DFT results

Crystal	Method	Grain boundary segregation free energy [eV]	Solute segregation energy at the strongest trapping site [eV]	Volume misfit of the solute atom [Å^3]
V solute in Ag at 450 K	r2SCAN meta-GGA	-0.033	-0.056	-0.747
F solute in Ag at 500 K	r2SCAN meta-GGA	-0.729	-0.945	-2.34
Os in Cu at 650 K	r2SCAN meta-GGA	-0.164	-0.255	3.76
Pb solute in Cu at 450 K	r2SCAN meta-GGA	-0.906	-1.33	14.3
Br solute in Ag at 650 K	r2SCAN meta-GGA	-0.498	-0.695	10.691